Calculated properties

1. YCu4AlGa (I-4m2): r²SCAN volume of the conventional unit cell (14 atoms) 205.3 Å³
2. molybdenum(III) fluoride (Pm-3m): r²SCAN unit cell volume 69.30 Å³, number of formula units Z 1
3. UAgSi (P63/mmc): r²SCAN (remark: doubtful) volume of the unit cell 114.5 Å³, number of formula units Z 2, volume per atom 19.08 Å³
4. PtBi2S (R-3m): r²SCAN unit-cell volume (hexagonal axes, 12 atoms) 288.4 Å³
5. In2Al4P3As3 (P3m1): GFN1-xTB (tight binding) volume of the unit cell 277.3 Å³, number of atoms in the cell 12, volume per atom 23.10 Å³
6. Zr2ZnGa (P21/m): r²SCAN conventional cell volume 151.9 Å³, number of atoms in the cell 8, volume per atom 18.99 Å³
7. Ir4Zn3Si (I4/mmm): r²SCAN unit cell volume (Z = 2) 212.3 Å³, volume per atom 13.27 Å³
8. Ta(PO4)2 (Pnma): r²SCAN volume of the conventional unit cell (Z = 4) 602.4 Å³
9. Na2PbHgBr6 (R3): r²SCAN+rVV10 unit-cell volume (hexagonal axes, Z = 3) 920.7 Å³
10. CaTi(BO3)2 (R-3): r²SCAN unit cell volume (hexagonal axes, 30 atoms) 312.9 Å³, volume per atom 10.43 Å³
11. Ca2SiN2 (Cmce): r²SCAN volume of the unit cell 605.2 Å³, number of atoms in the cell 40, volume per atom 15.13 Å³
12. YPt2Ga (P63/mmc): r²SCAN volume of the unit cell (8 atoms) 149.2 Å³
13. Cd2HfO4 (C2/m): GGA-PBEsol unit cell volume (14 atoms) 188.1 Å³
14. InAlO3 (Pm-3m): r²SCAN unit cell volume 49.29 Å³, number of formula units Z 1
15. Zr2InGa (P4/mmm): HSE cell volume V 80.89 Å³, number of atoms in the cell 4, volume per atom 20.22 Å³
16. AlIn2GaTe4 (I222): r²SCAN volume of the conventional unit cell (16 atoms) 493.4 Å³, volume per atom 30.84 Å³